Calculated properties

AgAlSiTe4 (space group I-4) was studied in a fit to the RPA's screening (on r2SCAN's bands), where its inverse screening length μ equals 1.17 Å⁻¹.

Within a fit to the RPA's screening (on r2SCAN's bands), NbO(PO4) (space group P4/n) is found to have an inverse screening length μ of 1.38 Å⁻¹.